DFT results

* CuIn3P2Se2 (space group No. 115): GGA-PBEsol cell volume 198.1 Å³, number of atoms in the cell 8
* C5H9Br4FeN2 (space group P21): r²SCAN+rVV10 conventional cell volume 608.2 Å³, number of formula units Z 2, volume per atom 14.48 Å³
* CsLiTeBr5Cl (space group No. 1): LDA cell volume V (Z = 1) 308.9 Å³, volume per atom 34.32 Å³
* Rh2CoSi4 (space group No. 62): GGA-PBE conventional cell volume 383.0 Å³, number of formula units Z 4
* MgAuInSe2 (space group No. 156): r²SCAN+rVV10 cell volume 132.8 Å³, number of atoms in the cell 5
* Co22B6Sb (space group No. 225): GGA-PBE unit cell volume 1159 Å³, number of formula units Z 4
* CsCl-type ScAl: r²SCAN unit cell volume (Z = 1) 38.35 Å³
* Hf2S3Se (space group P21/m): r²SCAN+D3(BJ) cell volume V 277.9 Å³, number of atoms in the cell 12, volume per atom 23.16 Å³